Simulation summary

| Formula | Symmetry | Theory | Birefringence Δn | n |
|---|---|---|---|---|
| Rb2TiAs2 | Ibam | r2SCAN, of the electrons alone, at long wavelengths | 1.722 | 2.800 |